First-principles data

We ran rSCAN on tetragonal Al₅Ni₂Ru₃ (P4/mmm) and found that its volume of the conventional unit cell (10 atoms) is 127.2 Å³. When trigonal ZnMgSrF₆ (P312) is calculated with SevenNet-0 (machine-learned potential), the volume of the conventional unit cell (9 atoms) is 130.2 Å³. When tetragonal GaLi₂F₅ (P4/mmm) is calculated with HISS, the volume of the conventional unit cell (Z = 1) is 109.2 Å³. When V6GaIr (Pm-3) is calculated with DFT-r2SCAN, the volume of the conventional unit cell is 107.6 Å³ and the number of formula units Z is 1.